## ordered Ba1.5Sr0.5Au (C2/m, #12)
r2SCAN+rVV10 results
K_0: 14 GPa

## ScLiSe2 (P-3m1)
MACE-MPA-0+D3(BJ) (machine-learned potential) results
K_0: 52 GPa

## K2CuCl3 (Pnma, #62)
r2SCAN+rVV10 results
K_0: 25 GPa

## Mg3ZnBi (P21/m)
r²SCAN results
K_0: 42 GPa

## LaZn13 (Fm-3c, #226)
r²SCAN results
K_0: 94 GPa

## Li2CrCl4 (C2/m, #12)
r2SCAN+U results
K_0: 24 GPa

## Hf2Ti4CN5 (P3m1)
PET-MAD-S 1.6 (machine-learned potential) results
K_0: 243 GPa

## La5PtZn4 (P4/mmm, #123)
r²SCAN results
K_0: 55 GPa

## TiMo2Ga (Ama2)
r²SCAN results
K_0: 197 GPa

## ordered Hf0.5Ti0.5CoIrAl (P-4m2, #115)
r²SCAN results
K_0: 202 GPa

## SrIrAl4Si2 (P4/mmm, #123)
r²SCAN results
K_0: 99 GPa

## Ba2SrTaO6 (P21/c)
r²SCAN results
K_0: 103 GPa